Calculated properties

Au2Ga2S3Se in Cm, no. 8; hybrid DFT (HSE06); calculated minimum direct energy gap 2.609 eV